Sr2HoReO6 (Fm-3m, No. 225) by HSE06 (remark: 4f levels left out) -> calculated energy band gap 0.15 eV
Ag2B2SSe3 (C2, No. 5), ordered, space group C2, 33% unlike pairs by PBEsol -> me* 0.33 m_0
2D heterostructure In2Se3-tet/MoSSe by r2SCAN+rVV10 -> interface binding energy 14.52 meV/Å², interlayer distance d 3.524 Å, interface dipole energy -0.009 eV
monoclinic HfO2, substitutional Lu impurity at the Hf site paired with a substitutional Lu impurity at the Hf site (Lu(Hf)–Lu(Hf)) by PBE0 (remark: the host may rearrange around Lu_Hf–Lu_Hf(0)) -> (0/2-) CTL above the VBM 1.54 eV
YPaV2O8 (I-4m2, No. 119) by HSE06 -> calculated lowest direct bandgap 1.57 eV, calculated band-gap energy (incl. SOC) 1.47 eV
Zr3IrCoNiAl3 (P-62c, No. 190) by r2SCAN+rVV10 -> calculated energy band gap 0.00 eV
CaNi2(VO)2(PO4)4 (Pmc21, No. 26) by r2SCAN+U -> energy above hull (E_hull) 46 meV atom⁻¹, D_calc 3.32 g/cm³
Ba3SrMg2Si4O14 (Cm, No. 8), +3% axial strain in the [010] direction by HSE06 -> calculated lowest direct band-gap energy E_dir 6.270 eV, E_strained − E_unstrained 5.311 meV atom⁻¹, uniaxial tensile stress (negative in compression) 4.023 GPa
BaY4In5 (P4/mmm, No. 123), (110) surface, 5.3 Å slab by r2SCAN -> surface energy σ 0.80 J/m^2
Ca5Al2Si2N8 (Pbcn, No. 60) by r2SCAN + SOC -> magnitude of the valence-band spin splitting 0.00 meV, coefficient α of the SOC-induced valence-band spin splitting 0.00 eV Å, CB spin splitting 0.00 meV, conduction band spin splitting parameter αc 0.00 eV Å
Nb3Sb2Te5 (I-43m, No. 217), substitutional F impurity at the Te site (F(Te)), on the 12d position, fractional coordinates 0.25, 0.5, 0 by r2SCAN with HSE06 band edges (remark: further charges may be stable) -> (0/-) CTL above the VBM 1.02 eV, (0/-) CTL below the CBM 0.23 eV
KRhHCl6 (P1, No. 1) by r2SCAN+rVV10 -> net magnetic moment μ 0.00 μB per atom
NdCd (110) grown on trigonal Si3N4 (10-10) by r2SCAN+rVV10 (remark: this method failed a lab check: work of separation) -> work of separation per unit area 2.76 J/m^2
ReTeS (F-43m, No. 216), absolute temperature 300 K by r2SCAN -> frequency at 50% cumulative lattice thermal conductivity for 100 nm grains 60 cm⁻¹, frequency at 90% cumulative lattice thermal conductivity for 100 nm grains 116 cm⁻¹
Ga2O3 (C2/c, No. 15) by r2SCAN+U -> D_calc 5.94 g/cm³; vs experiment: Ga2O3 (α (corundum), R-3c): density = 6.4762 g/cm³ (297 K, X-ray density)
K2SbB3O8 (P21/c) by r2SCAN -> energy above hull (E_hull) 0.0 meV atom⁻¹, cohesive energy of the solid 5.57 eV/atom, D_calc 3.42 g/cm³, E_form (SOC) -2.316 eV/atom